First-principles data

* AlAuGeSe₄ in I4̄: DFT (PBEsol) single-crystal elastic constant C13 32.45 GPa, single-crystal elastic constant C33 60.28 GPa, single-crystal elastic constant C44 27.78 GPa, Hill-averaged Poisson ratio 0.278, longitudinal sound velocity vl (polycrystalline) 3.357 km/s, polycrystalline shear wave velocity 1.862 km/s
* InNbTa in I4mm: DFT (PBEsol) single-crystal elastic constant C13 102.8 GPa, single-crystal elastic constant C33 207.4 GPa, single-crystal elastic constant C44 105.7 GPa, intraband plasma frequency ωp (isotropic average) 4.072 eV, ħω_p,ab 4.700 eV, directionally averaged resistivity–mean free path product 12.61 10⁻¹⁶ Ω m²
* LaCaCsCl₆ in P312: DFT (LDA) (remark: doubtful: it relaxed to a cell whose proportions differ from the given one's by over 8%) single-crystal elastic constant C13 8.93 GPa, single-crystal elastic constant C33 9.64 GPa, single-crystal elastic constant C44 5.97 GPa, Hill-averaged Poisson ratio 0.337, longitudinal sound velocity vl (polycrystalline) 2.586 km/s, polycrystalline shear wave velocity 1.281 km/s
* InAsO₃ in R3m: DFT (PBEsol) single-crystal elastic constant C13 47.66 GPa, single-crystal elastic constant C33 90.19 GPa, single-crystal elastic constant C44 15.05 GPa, Hill-averaged Poisson ratio 0.373, longitudinal sound velocity vl (polycrystalline) 4.721 km/s, polycrystalline shear wave velocity 2.123 km/s
* NiPd₂CoMn₄ in I4/mmm: DFT (PBEsol) single-crystal elastic constant C13 151.3 GPa, single-crystal elastic constant C33 203.8 GPa, single-crystal elastic constant C44 113.0 GPa, maximum atom-resolved spin moment 3.639 μ_B, Hill-averaged Poisson ratio 0.329, longitudinal sound velocity vl (polycrystalline) 5.434 km/s